Task: estimate the r²SCAN+rVV10 result for (HPOCl3)(AsF6) (Pnma).
Answer: formation energy -1.85 eV atom⁻¹

Q: What does rev-vdW-DF2 give for an ultrathin sheet of monoclinic ordered In0.5Ga0.5S0.75Se0.25 (No. 8) (2 monolayers)?
A: The energy of cleavage is 0.26 J/m2.

Task: estimate the r2SCAN result for hexagonal In3AuPd2Mg3 (No. 189).
Answer: EFG Vzz (Mg) -1.08 ×10²¹ V/m², EFG asymmetry parameter η at the Mg site 0.58, Mg quadrupolar coupling constant CQ (absolute value) 5.21 MHz, highest Mg NQR frequency 1.48 MHz, EFG Vzz (Pd) 0.25 ×10²¹ V/m² and EFG asymmetry parameter η at the Pd site 0.00

Task: estimate the r²SCAN+rVV10 result for monoclinic TiTe3 (101) (No. 11).
Answer: E_surf 0.26 J/m2